First-principles data

SrPdIn2Ga2 (Cmc21); BLYP (remark: doubtful: it includes the strain energy of another functional's geometry); alloy formation enthalpy from the Cmcm parent compounds SrPdIn4 and SrPdGa4 23.98 meV per atom